Calculated properties

NpPt$_2$Ge$_2$ (space group I4/mmm) | DFT-r2SCAN (remark: not the ground state) | magnetic moment 0.87 μ_B/atom
Gd$_2$WO$_6$ (space group P2/c) | DFT-r2SCAN | average Bader volume of Gd 14.0 Å³ | average Bader volume of W 9.0 Å³ | average Bader volume of O 13.1 Å³